Simulation summary

orthorhombic Al2 Ba2 Se5 (space group Pbca, orthorhombic) was studied in r2SCAN, where its volume of the conventional unit cell (Z = 8) equals 2106 Å³. Within PBEsol+D3(BJ), MgZn2As2 (space group P-3m1) is found to have a volume of the conventional unit cell (Z = 1) of 89.97 Å³.